Simulation summary

| Formula | Space group | Case | Theory | γ_surf [J/m²] |
|---|---|---|---|---|
| VMn2C(011) surface | #62 | - | r2SCAN | 2.7 |
| MgBeTe2(001) surface | #122 | - | r2SCAN+rVV10 | 0.7 |
| Cd2HgTe3(010) surface | #9 | slab thickness = 13.8 Å | r2SCAN | 0.2 |
| calcium peroxide(001) surface | #139 | - | r2SCAN | 0.2 |
| NbSi15B8P8(11-1) surface | #5 | - | r2SCAN | 1.6 |
| LiCdInSe3 | Cm | (010) surface, 6.3 Å film | MACE-MPA-0 (machine-learned potential) | 0.4 |
| In3Se2S2 | R-3m | (0001) surface | r2SCAN+rVV10 | 0.1 |
| Ba5Sr4In4(001) surface | #87 | top layer Ba5Sr4In4, then Ba5Sr4In4 | r2SCAN | 0.4 |
| Zr2W3Re(011) surface | #51 | - | r2SCAN | 3.2 |
| V3Ir2Pt(001) surface | #123 | top layer half a layer of Pt, then V | r2SCAN | 2.5 |
| CaPt2Ge2(100) surface | #129 | top layer CaPt2Ge2, then CaPt2Ge2 | r2SCAN | 0.8 |
| CaHfN2 | R-3m | (10-14) surface | r2SCAN+rVV10 | 1.3 |
| K2Ge2Se3(201) surface | #12 | - | r2SCAN+rVV10 | 0.3 |
| K3Zr(SO4)F5·H2O(011) surface | #14 | top layer H, then K2F2 (out of K2O2F3), F (out of FH), O, half a layer of Zr2H2, F, K, H (out of FH), O2F (out of K2O2F3), FH and O | r2SCAN | 0.3 |
| HfTi3N | Pm | (20-1) surface | r2SCAN | 2.3 |
| Fe2GeSi(110) surface | #123 | slab thickness = 3.9 Å | PET-OMat-S (machine-learned potential) | 1.2 |